{"formula": "hexagonal Co2Al5", "sg": "#194", "case": "Co 2p3/2 core level", "xc": "DFT-HSE06", "binding energy from the Fermi level [eV]": 776.18}
{"formula": "cubic Cs2RbCoH6", "sg": "#225", "xc": "r2SCAN shifted to the HSE06 gap", "refractive index at long wavelengths": 1.78, "electronic permittivity": 3.17, "refractive index at 589 nm": 1.81, "Abbe number": 33, "onset of direct absorption at 1 per μm [eV]": 5.30, "calculated onset above band gap [eV]": 1.07}
{"formula": "K2AuP", "sg": "Cmcm", "case": "electrons", "xc": "r2SCAN + SOC", "remark": "The undoped crystal's own electrons and holes change the coefficient by 10 μV/K or more up to 10¹⁸ per cm³ at 900 K, and the second set's often at heavier doping and lower temperature too. Those values hang on the gap, and on giving electrons and holes the same relaxation time. r2SCAN usually makes a gap too narrow. HSE06 gives these bands a gap of 1.41 eV", "highest power factor over relaxation time (with a coefficient of at least 100 microvolt per K, 300 K) [×10¹⁰ W/(m K² s)]": 3.8, "highest power factor over relaxation time (with a coefficient of at least 100 microvolt per K, 600 K) [×10¹⁰ W/(m K² s)]": 12, "highest power factor over relaxation time (with a coefficient of at least 100 microvolt per K, 900 K) [×10¹⁰ W/(m K² s)]": 29}
{"formula": "trigonal Ba6RhPtAu", "sg": "#163", "xc": "DFT-r2SCAN", "states at the Fermi level [per eV per atom]": 0.57}